First-principles data

formula & space group & method & real part of the dielectric function at 633 nm & imaginary dielectric function ε$_{2}$(633 nm) \\
\hline
NbWSi$_{4}$ & C2/m, no. 12 & r²SCAN & 21 & 10 \\
CsLiTe2 & I-42d & r2SCAN+rVV10 & 2.4 & 0.72 \\
Mg$_{4}$In$_{2}$Ga$_{3}$ & C2/m, no. 12 & r²SCAN & -35 & 23 \\
Ca$_{2}$Au$_{5}$Al$_{2}$ & P4/mmm, no. 123 & r²SCAN & -12 & 14 \\
La2Pt3AgAs4 & P-4m2 & r²SCAN & 5.5 & 14 \\
SmPdSb & P6$_{3}$/mmc, no. 194 & r²SCAN & 5.1 & 20 \\
Ag3Ga2Al4 & P-1 & r²SCAN & -26 & 21 \\
Pt$_{3}$Pb$_{2}$Se$_{2}$ & Cmcm, no. 63 & r²SCAN & 7.4 & 19 \\
Nb$_{6}$NiRu & I4/mmm, no. 139 & r²SCAN & -9.8 & 33 \\
Mg5ZnIn2 & I4/mmm & r²SCAN & -36 & 16 \\
CaNi2Al3 & P6/mmm & r²SCAN & -6.2 & 9.5 \\
La3Ni4As4 & Immm & r²SCAN & 3.8 & 13 \\
La$_{2}$NiGa$_{6}$ & Fm$\bar{3}$m, no. 225 & r²SCAN & 0.39 & 26 \\
Ba$_{2}$Pt$_{4}$AgGa$_{3}$ & P$\bar{4}$m2, no. 115 & r²SCAN & -4.1 & 15 \\
Pd4PtCu3 & Immm & r²SCAN & -13 & 18 \\
ScAuAl$_{2}$ & P4/mmm, no. 123 & r²SCAN & -6.0 & 18 \\
Pd$_{8}$Sn & I4/mmm, no. 139 & r²SCAN & -11 & 18 \\
Y$_{5}$Ru$_{4}$Pt & P4/mmm, no. 123 & r²SCAN & -3.6 & 13 \\
Nb$_{6}$PtAu & Pm$\bar{3}$, no. 200 & r²SCAN & -6.1 & 32 \\
YbOs$_{2}$Si$_{2}$ & I4/mmm, no. 139 & r²SCAN & 0.10 & 12 \\
Y2Ir4GaSn3 & P-4m2 & r²SCAN & 0.60 & 16 \\
Li4CdAl3 & P-4m2 & r²SCAN & 16 & 21 \\
Zr$_{6}$NS & R32, no. 155 & r²SCAN & 2.2 & 20 \\
LaPd$_{5}$Al$_{2}$ & Immm, no. 71 & r²SCAN & -1.7 & 21 \\
BaCaSn$_{4}$ & F$\bar{4}$3m, no. 216 & r²SCAN & -15 & 11 \\
LaCoGa & P21/c & r²SCAN & 6.1 & 22 \\
Ta$_{2}$Pd$_{6}$Pt & C2/m, no. 12 & r²SCAN & 4.2 & 25 \\
La$_{2}$Ag$_{5}$Al$_{5}$ & Pmmm, no. 47 & r²SCAN & -1.6 & 24 \\
Sr$_{2}$Sn$_{3}$ & Immm, no. 71 & r²SCAN & 0.79 & 8.5 \\
Ni$_{9}$Al$_{3}$C & P4/mmm, no. 123 & r²SCAN & -8.0 & 16 \\
HoAl$_{3}$ & R$\bar{3}$m, no. 166 & r²SCAN & -0.27 & 33 \\
MgTi$_{2}$In$_{3}$ & P4/mmm, no. 123 & r²SCAN & 6.1 & 28 \\